r²SCAN predicts that antifluorite lithium sulphide has a net magnetic moment μ of 0.00 Bohr magnetons per atom. r²SCAN gives Cs2Lu2Sn3O10 [C2/m, #12] a net magnetic moment μ of 0.00 Bohr magnetons per atom. GGA-PBE gives Ho3W2B10 [C2/m] (remark: 4f moments left out) a net magnetic moment μ of 0.00 Bohr magnetons per atom. r²SCAN gives Mg2RhB6 [C2/m, #12] a net magnetic moment μ of 0.00 Bohr magnetons per atom. r²SCAN predicts that Sr2AlSn5 [P4/mmm] has a net magnetic moment μ of 0.00 Bohr magnetons per atom. r²SCAN gives LiYCu2As2 [P-3m1, #164] a net magnetic moment μ of 0.00 Bohr magnetons per atom. HSE predicts that thortveitite-type Mg2As2O7 [C2/m] has a net magnetic moment μ of 0.00 Bohr magnetons per atom. r2SCAN+rVV10 predicts that HgZnPo2 [I-42d] has a net magnetic moment μ of 0.00 Bohr magnetons per atom. r2SCAN+rVV10 predicts that K2Te5 [Cmce, #64] has a net magnetic moment μ of 0.00 Bohr magnetons per atom. r²SCAN gives Ti6Co16Si7 [R-3m] (remark: the magnetic order is undecided) a net magnetic moment μ of 0.65 Bohr magnetons per atom. PBE0 predicts that PbLuAgF6 [Imm2, #44] has a net magnetic moment μ of 0.00 Bohr magnetons per atom. GGA-PBE predicts that SrCuSn2 [Cmcm, #63] has a net magnetic moment μ of 0.00 Bohr magnetons per atom. r²SCAN predicts that SrAu2O2 [I41/amd, #141] has a net magnetic moment μ of 0.00 Bohr magnetons per atom. r2SCAN+rVV10 predicts that WO2Cl2·H2O [Pmn21, #31] has a net magnetic moment μ of 0.00 Bohr magnetons per atom. r²SCAN gives LiBa2MgAs2 [Ibam, #72] a net magnetic moment μ of 0.14 Bohr magnetons per atom. GGA-PBE gives La2MgSiS6 [P21/c] a net magnetic moment μ of 0.00 Bohr magnetons per atom. r2SCAN+rVV10 gives (C3H9S)2(B12H12) [R-3] a net magnetic moment μ of 0.00 Bohr magnetons per atom. r²SCAN gives NaCr2O4 [Cmcm, #63] a net magnetic moment μ of 0.00 Bohr magnetons per atom. r2SCAN+rVV10 predicts that PdTeSe [Cc] has a net magnetic moment μ of 0.00 Bohr magnetons per atom. HSEsol gives Cs2SbBrCl5 [I41/amd, #141] a net magnetic moment μ of 0.00 Bohr magnetons per atom. r²SCAN predicts that Ti4Be4Al [Immm, #71] has a net magnetic moment μ of 0.15 Bohr magnetons per atom. r²SCAN predicts that Fe5CoP2 [P1, #1] has a net magnetic moment μ of 1.60 Bohr magnetons per atom. GGA-PBE predicts that Ce2ScB4 [R-3m] has a net magnetic moment μ of 0.00 Bohr magnetons per atom. r²SCAN gives Zn2TcO4 [C2221, #20] a net magnetic moment μ of 0.00 Bohr magnetons per atom. r²SCAN gives LiTi3C2 [P63/mmc, #194] a net magnetic moment μ of 0.00 Bohr magnetons per atom. r²SCAN gives KVBr3 [P63/mmc, #194] a net magnetic moment μ of 0.00 Bohr magnetons per atom. r2SCAN+rVV10 gives Zn2TeSe [I-42d] a net magnetic moment μ of 0.00 Bohr magnetons per atom. GGA-PBE gives Fe2CoB [I-4] a net magnetic moment μ of 1.33 Bohr magnetons per atom. r²SCAN predicts that PdAuAl4 [R-3m, #166] has a net magnetic moment μ of 0.00 Bohr magnetons per atom. GGA-PBEsol predicts that LiCaCd [Imma, #74] has a net magnetic moment μ of 0.00 Bohr magnetons per atom. r²SCAN gives Tb2Ir3Si5 [Ibam, #72] (remark: 4f moments left out) a net magnetic moment μ of 0.00 Bohr magnetons per atom. r2SCAN+rVV10 gives LiGaSiTe4 [I-4, #82] a net magnetic moment μ of 0.00 Bohr magnetons per atom.